Simulation summary

GGA-PBEsol run on Zr3B4 [Immm] finished: electronic density of states near the Fermi level (within about 0.2 eV) = 0.470 states/eV per atom, shear modulus (VRH average) = 172.9 GPa, polycrystalline Young's modulus (Hill) = 404.1 GPa, polycrystalline Poisson's ratio ν (Hill average) = 0.168, polycrystalline longitudinal elastic wave velocity vl = 8.262 km/s, shear sound speed (polycrystalline) = 5.218 km/s
r²SCAN run on SrCaCuAu [Amm2] finished: Sr-4d N(EF) per eV per Sr atom = 0.72, Ca-3d N(EF) per eV per Ca atom = 0.52, Cu-3d N(EF) per eV per Cu atom = 0.059, Au-5d N(EF) per eV per Au atom = 0.052
r²SCAN run on RbAlTi₂O₆ (rubidium aluminum titanium oxide) [C2/c] finished: energy above the convex hull = 65 meV atom⁻¹, E_coh = 6.17 eV atom⁻¹, mass per unit volume = 3.29 g/cm^3
GGA-PBEsol run on Ni₂Ge (nickel germanide) [P6̄2m] finished: incompressibility = 193 GPa